Computed values

Calculations on O6 P2 Pd1 (space group No. 53) with r²SCAN yield an avg. Bader charge (Pd) of 1.07 e, an avg. Bader charge (P) of 3.87 e and an avg. Bader charge (O) of -1.47 e.